Calculated properties

formula, space group, functional, result
PbNi2Er2, Cmmm, DFT (r2SCAN), Pb 6p orbital occupancy per atom 2.9; centre of gravity of the occupied Pb 6p states with respect to the Fermi energy -2.55 eV
ReEuN3, C2/c, DFT (r2SCAN), Eu 5d orbital occupancy per atom 1.1; centroid of the occupied Eu 5d PDOS (E_VBM = 0) -4.46 eV; Eu 4f orbital occupancy per atom 6.7; centroid of the occupied Eu 4f PDOS (E_VBM = 0) -0.28 eV; Re 5d orbital occupancy per atom 4.3; centroid of the occupied Re 5d PDOS (E_VBM = 0) -6.07 eV
Rb3K4O2I3, Immm, r²SCAN+rVV10, Rb 4p orbital occupancy per atom 6.0; centroid of the occupied Rb 4p PDOS (E_VBM = 0) -11.61 eV; K 3p orbital occupancy per atom 6.0; centroid of the occupied K 3p PDOS (E_VBM = 0) -14.53 eV; O 2p orbital occupancy per atom 5.4; centroid of the occupied O 2p PDOS (E_VBM = 0) -0.60 eV
La3Ru2Cu, P4/mmm, DFT (r2SCAN), La 5d orbital occupancy per atom 2.2; centre of gravity of the occupied La 5d states with respect to the Fermi energy -2.18 eV; La 4f orbital occupancy per atom 0.2; centre of gravity of the occupied La 4f states with respect to the Fermi energy -1.55 eV; Ru 4d orbital occupancy per atom 7.4; centre of gravity of the occupied Ru 4d states with respect to the Fermi energy -1.70 eV
cerium gallate, Pnma, r²SCAN+U, Ga 4p orbital occupancy per atom 0.7; centroid of the occupied Ga 4p PDOS (E_VBM = 0) -6.04 eV; O 2p orbital occupancy per atom 4.9; centroid of the occupied O 2p PDOS (E_VBM = 0) -4.39 eV
Ba2LiB5O10, P2_1/m, DFT (r2SCAN), Ba 5p orbital occupancy per atom 5.9; centroid of the occupied Ba 5p PDOS (E_VBM = 0) -10.24 eV; B 2p orbital occupancy per atom 1.1; centroid of the occupied B 2p PDOS (E_VBM = 0) -4.92 eV; O 2p orbital occupancy per atom 5.0; centroid of the occupied O 2p PDOS (E_VBM = 0) -2.73 eV
CsH5P2O6, C2/c, DFT (r2SCAN), O 2p orbital occupancy per atom 5.0; centroid of the occupied O 2p PDOS (E_VBM = 0) -2.28 eV
ordered Hf0.125Ti0.875N, Fm-3m, DFT (r2SCAN), Hf 5d orbital occupancy per atom 2.3; centre of gravity of the occupied Hf 5d states with respect to the Fermi energy -5.23 eV; Ti 3d orbital occupancy per atom 2.5; centre of gravity of the occupied Ti 3d states with respect to the Fermi energy -3.98 eV; N 2p orbital occupancy per atom 4.2; centre of gravity of the occupied N 2p states with respect to the Fermi energy -5.56 eV